Calculated properties

r2SCAN meta-GGA gives cubic Mg3Ir3Si8 [F-43m] an E_f of -0.48 eV/atom.
vdW-DF-cx gives orthorhombic Ca8BiAsTe4Br2 [C222] (remark: doubtful: it includes the strain energy of another functional's geometry) an E_f of -1.69 eV/atom.
r2SCAN-L gives orthorhombic Ag5AuGe2 [Amm2] (remark: doubtful: it includes the strain energy of another functional's geometry) an E_f of 0.14 eV/atom.
r2SCAN meta-GGA predicts that tetragonal Y4Mg3Au [P4/mmm] has an E_f of -0.32 eV/atom.
r2SCAN+rVV10 gives rhombohedral Y8GeAs3Te4 [R-3m] an E_f of -1.70 eV/atom.
RPA@PBEsol predicts that hexagonal CrMoB4 [P6/mmm] (remark: doubtful: it includes the strain energy of another functional's geometry) has an E_f of -0.28 eV/atom.
r2SCAN meta-GGA gives rhombohedral Nd4Si3S12 [R3c] an E_f of -1.65 eV/atom.
r2SCAN meta-GGA predicts that monoclinic HfSi8N12 [P21/m] has an E_f of -1.28 eV/atom.
r2SCAN meta-GGA predicts that trigonal CsHgAlF6 [P312] has an E_f of -2.95 eV/atom.
r2SCAN meta-GGA gives cubic LiTi3Pt2O [Fd-3m] an E_f of -1.35 eV/atom.
DFT-LDA predicts that monoclinic C3H9IGe [P21/m] (remark: doubtful: it includes the strain energy of another functional's geometry) has an E_f of -0.25 eV/atom.
r2SCAN meta-GGA gives tetragonal ZrPdPtZn [I-4m2] an E_f of -0.83 eV/atom.
r2SCAN+D3(BJ) predicts that trigonal ordered BaAl0.5Ga0.5SnH [P3m1] (SL with (m, n) = (2, 2)) (remark: doubtful: it includes the strain energy of another functional's geometry) has an E_f of -0.63 eV/atom.
r2SCAN+rVV10 predicts that K3Sm3HfS8 [R-3m] has an E_f of -2.09 eV/atom.
r2SCAN meta-GGA predicts that orthorhombic TiCrSb [Pnma] has an E_f of -0.26 eV/atom.
r2SCAN meta-GGA predicts that tetragonal SrNiAlSi2 [I-4m2] has an E_f of -0.47 eV/atom.
r2SCAN meta-GGA predicts that Fe3Co3Ni2 [R-3m] has an E_f of -0.10 eV/atom.
r2SCAN meta-GGA predicts that SrB2C2 [I4/mcm] has an E_f of -0.42 eV/atom.
r2SCAN meta-GGA predicts that tetragonal Pb2TiSnO6 [P4/mmm] has an E_f of -2.07 eV/atom.
r2SCAN meta-GGA predicts that Ta6In3C4 [R3m] has an E_f of -0.53 eV/atom.
r2SCAN meta-GGA gives Rb4ZnH6 [Cm] an E_f of -0.25 eV/atom.
r2SCAN+U predicts that trigonal MnGeTeO6 [P-31c] has an E_f of -1.67 eV/atom.
SCAN+rVV10 gives tetragonal PbZnSe2 [I-42d] an E_f of -0.50 eV/atom.
r2SCAN meta-GGA predicts that tetragonal PdNiGe [P4/nmm] has an E_f of -0.44 eV/atom.
r2SCAN meta-GGA gives orthorhombic Co6Ga5Al [Cmmm] an E_f of -0.25 eV/atom.
r2SCAN meta-GGA gives Ni4ZnGa [C2/m] an E_f of -0.18 eV/atom.
r2SCAN+rVV10 gives orthorhombic Sc5Si6 [Cmmm] an E_f of -0.78 eV/atom.
r2SCAN meta-GGA gives rhombohedral ZnSc8Hf6N15 [R3m] an E_f of -2.00 eV/atom.
HSE06 hybrid DFT predicts that monoclinic Ni2AgCu5 [C2/m] (remark: doubtful: it includes the strain energy of another functional's geometry) has an E_f of 0.07 eV/atom.
r2SCAN meta-GGA predicts that orthorhombic La3Sn5 [Cmcm] has an E_f of -0.79 eV/atom.
r2SCAN meta-GGA gives tetragonal Sc10C3Bi4 [I4/mmm] an E_f of -0.79 eV/atom.
r2SCAN meta-GGA gives tetragonal FeAu8 [I4/mmm] an E_f of 0.04 eV/atom.